* wolframite-type ScNbO4 in P2/c: r2SCAN+D3(BJ) volume of the unit cell (12 atoms) 138.4 Å³
* chalcopyrite ZnGeAs2 in I-42d: PBEsol+D3(BJ) volume of the unit cell (Z = 4) 354.2 Å³, volume per atom 22.14 Å³
* SnGe2Br6 in C2/m, no. 12: LDA volume of the unit cell 519.0 Å³, number of formula units Z 2
* Na2AuBi in Cmcm: HSE volume of the unit cell (16 atoms) 433.6 Å³
* Ra2Ta2O7 in Cmcm, no. 63: r2SCANh volume of the unit cell 664.8 Å³, number of atoms in the cell 44, volume per atom 15.11 Å³
* Cu3SbTe4 in I-42m, no. 121: r²SCAN volume of the unit cell 446.4 Å³, number of formula units Z 2
* Rb2PdF6 in Fm-3m: HSE volume of the unit cell (36 atoms) 664.9 Å³
* NbW6 in Fmmm, no. 69: AM05 volume of the unit cell (28 atoms) 440.2 Å³
* Na2Ti2SbO3(PO4)3 in P-1, no. 2: r²SCAN volume of the unit cell 538.2 Å³, number of formula units Z 2
* ZrFe2Al in Immm, no. 71: HSEsol (remark: doubtful: the cells may be in different spin or electronic states, so their differences needn't come from the stated change) volume of the unit cell (Z = 2) 121.3 Å³
* BiPb2TaO6 in Fm-3m, no. 225: LDA volume of the unit cell (Z = 4) 604.5 Å³
* PbSn(BO3)2 in R-3, no. 148: HSE volume of the unit cell (hexagonal axes) 365.1 Å³, number of formula units Z 3
* BaAgCuSe2 in Pnma, no. 62: r²SCAN volume of the unit cell 476.8 Å³, number of formula units Z 4
* Gd2MgO4 in P21/m: r²SCAN volume of the unit cell (Z = 4) 375.5 Å³
* Zn2TiGeO6 in R3, no. 146: GGA-PBEsol volume of the unit cell (hexagonal axes) 295.3 Å³, number of atoms in the cell 30
* NbB2 in P6_3/mmc, no. 194: r²SCAN volume of the unit cell 63.06 Å³, number of formula units Z 2, volume per atom 10.51 Å³